Simulation summary

Crystal  Symmetry  Functional  Hole effective mass in the ab plane [m_e]
rhombohedral K4Ce3ScS8  R-3m  r2SCAN+rVV10  44